When CdGa2PbAs4 (I-42m) is calculated with GGA-PBEsol, the elastic constant C44 is 36.69 GPa, the Poisson's ratio (Hill average) is 0.296, the longitudinal speed of sound in a polycrystal is 3.982 km/s, the transverse speed of sound in a polycrystal is 2.145 km/s and the elastic Debye temperature is 240.6 K.